Computed values

* Ti-Pt-Zn compound TiPt2Zn3 (C2/m, monoclinic): DFT (r2SCAN) conventional cell volume 347.8 Å³, number of formula units Z 4
* CdSbO2F (P21/m, monoclinic): r2SCAN+rVV10 unit cell volume (10 atoms) 152.9 Å³
* Li2InBS4 (Fmm2): PET-MAD-S 1.6 (machine-learned potential) cell volume (Z = 4) 591.3 Å³
* SnCd3Se2Te2 (P4mm, tetragonal): DFT (LDA) cell volume V 201.5 Å³, number of atoms in the cell 8
* LaPBr (C2/m, monoclinic): r2SCAN+rVV10 unit-cell volume 349.3 Å³, number of atoms in the cell 12
* lithium magnesium zinc telluride LiMg11Zn4Te16 (I-42m, tetragonal): DFT (r2SCAN) unit cell volume (64 atoms) 2066 Å³
* lanthanum rhodium germanide La3RhGe (Pnma, orthorhombic): DFT (r2SCAN) unit cell volume (Z = 4) 581.0 Å³
* EuCdGeSe4 (Ama2, orthorhombic): rVV10 unit cell volume 779.8 Å³, number of atoms in the cell 28